First-principles data

[PBEsol] MgHfBi (I4/mmm): mean density of states in a window of roughly ±0.4 eV centred on EF = 0.442 states/eV per atom, arithmetic mean of the Voigt and Reuss shear moduli = 29.46 GPa, VRH Young's modulus = 77.06 GPa, second-order elastic constant C11 = 100.0 GPa, second-order elastic constant C12 = 57.23 GPa, second-order elastic constant C13 = 39.99 GPa
[r2SCAN] triclinic Li7NbO6(111) (P1) (remark: may be polar): surface energy γ = 0.78 J/m²
[HSE06 + SOC] rock-salt NaF (Fm-3m), electrons: 600 K Seebeck coefficient when doped to 1e+18 carriers per cubic centimeter = -510 uV/K, 600 K Seebeck coefficient when doped to 1e+19 carriers per cubic centimeter = -314 uV/K, 600 K Seebeck coefficient when doped to 1e+20 carriers per cubic centimeter = -136 uV/K
[r2SCAN] orthorhombic Cu8ZnAl4 (Pmm2): lightness in the CIE L*a*b* color space = 85, redness (a*) = 3, b* value = 2, colour coordinate C* (CIELAB) = 4
[BLYP] tetragonal Co2CuAl3 (P4/mmm): mean density of states in a window of roughly ±0.4 eV centred on EF = 0.409 states/eV per atom
[r2SCAN] tetragonal LaAuZnGe2 (I-4m2): C_abs/V of a small sphere in water (400–700 nm) = 12 μm²/μm³, C_abs/V of a small sphere in water (700–1350 nm) = 5.2 μm²/μm³
[HSE06] orthorhombic Au2GeS3 (Cmc21): computed monolayer bandgap Eg = 2.34 eV
[r²SCAN+rVV10] rhombohedral Rb2K2HgSb2 (R-3m), at 300 K: lattice thermal conductivity (kL) = 0.80 W/m·K, lattice thermal conductivity κl in the absence of isotopic disorder = 0.81 W/m·K, lattice contribution to the thermal conductivity with 100 nm grains = 0.58 W/m·K, thermal diffusivity α (lattice only) = 0.89 mm²/s, CV = 0.90 MJ/(m³ K), heat-capacity-weighted anharmonic linewidth-to-frequency ratio in percent = 4.1
[r2SCAN] orthorhombic Y2Ni9Ga (Cmmm): average atomic basin volume of yttrium from Bader analysis = 14.2 Å^3, average atomic basin volume of nickel from Bader analysis = 13.3 Å^3, average atomic basin volume of gallium from Bader analysis = 14.1 Å^3
[r²SCAN+rVV10] monoclinic C12H8CoN10 (C2/m) (remark: has imaginary modes): most negative phonon frequency = -158 cm⁻¹, phonon cutoff frequency = 3252 cm⁻¹
[r2SCAN] BaPt4As6 (C2/c), (11-1) surface, ending in half a plane of Ba over As: avg. surface energy γs = 1.31 J/m², mean direction-averaged surface stress (tensile positive) = 1.0 N/m
[r²SCAN+rVV10] trigonal Ba2CaTe3 (P-3m1): computed direct gap Eg^dir = 2.39 eV, bandgap calculated with spin–orbit coupling (SOC) = 1.55 eV
[r2SCAN] LaMoGa (Imma): formation enthalpy = -0.22 eV/atom
[SevenNet-0 (machine-learned potential)] tetragonal TaWMo3 (I4mm): formation enthalpy = -0.12 eV/atom
[EAM (force field)] orthorhombic NiPt3 (Pmmm): volume = 13.9 Å³ per atom
[HSEsol] rhombohedral Zn3Al2Te6 (R3) (remark: without LO-TO splitting): ω_max(Γ) = 324 cm⁻¹
[HSE06] SrTiSiO5 (C2/c), Ti on Sr's site (remark: further charges may be stable): (+2/+1) defect level above the top of the valence band = 2.53 eV, (+2/+1) defect level below the bottom of the conduction band = 1.99 eV
[PBEsol] trigonal HfSiC2 (P3m1): harmonic mean of the directional hole effective masses = 0.846 m₀
[r2SCAN] tetragonal Sc2MgTi (P4/mmm): Vzz(Sc) = -0.19 ×10²¹ V/m², η of the EFG at Sc = 0.00, abs(CQ) for Sc = 1.01 MHz, highest Sc NQR frequency = 0.217 MHz, Vzz(Mg) = -0.42 ×10²¹ V/m², η of the EFG at Mg = 0.00
[r²SCAN+rVV10] orthorhombic GaGeI3 (Cmcm): conduction-band effective mass along a = 0.22 m₀, effective mass of electrons along the crystallographic c axis = 0.48 m₀, electron effective mass along [010] = 0.49 m₀
[r²SCAN + SOC] monoclinic Hf3Pd4As4 (Pm) (remark: The undoped crystal's own electrons and holes change the coefficient by 10 μV/K or more up to 10²⁰ per cm³ at 300 K, up to 10²⁰ at 600 K and up to 10²¹ at 900 K, and the second set's often at heavier doping and lower temperature too. Those values, of which some even have their sign reversed, hang on the overlap, and on giving electrons and holes the same relaxation time. r2SCAN can close a real gap. HSE06 gives these bands no gap): intrinsic electrical conductivity in the most conductive direction divided by the relaxation time at 300 K = 22 ×10¹⁸ per Ω m s, intrinsic electrical conductivity in the most conductive direction divided by the relaxation time at 600 K = 25 ×10¹⁸ per Ω m s, intrinsic electrical conductivity in the most conductive direction divided by the relaxation time at 900 K = 30 ×10¹⁸ per Ω m s, undoped electrical conductivity normalised by relaxation time τ (second principal axis, 300 K) = 16 ×10¹⁸ per Ω m s, undoped electrical conductivity normalised by relaxation time τ (second principal axis, 600 K) = 19 ×10¹⁸ per Ω m s, undoped electrical conductivity normalised by relaxation time τ (second principal axis, 900 K) = 21 ×10¹⁸ per Ω m s
[r2SCAN] Ca2Cu4ZnGa3 (P-4m2): Vzz(Ca) = 0.49 ×10²¹ V/m², η of the EFG at Ca = 0.22, abs(CQ) for Ca = 0.480 MHz, highest Ca NQR frequency = 0.102 MHz, Vzz(Zn) = 2.14 ×10²¹ V/m², η of the EFG at Zn = 0.00
[r2SCAN] VFe2Pd5 (Pbam): (ρλ)_max (worst transport axis) = 20.0 ×10⁻¹⁶ Ω m², charge-current spin polarization Pj = 49 %
[r²SCAN+rVV10] orthorhombic LaSn2Bi2 (Cmcm): reflectivity (450 nm) = 68 %, reflectivity (550 nm) = 69 %, reflectivity (633 nm) = 73 %, reflectivity (650 nm) = 73 %